formula; symmetry; functional; result
Hf4Sb3AsBi4; I4mm; optB88-vdW; "unit cell volume 640.6 Å³; number of formula units Z 2"
B₄N₃P; Imm2; PBE+D3(BJ); "unit cell volume 168.6 Å³; number of formula units Z 2"
InGaAsSb; P3m1; DFT-LDA; unit cell volume (4 atoms) 112.6 Å³
chalcopyrite CuInS₂; I-42d; PBE+D3; cell volume V (16 atoms) 336.3 Å³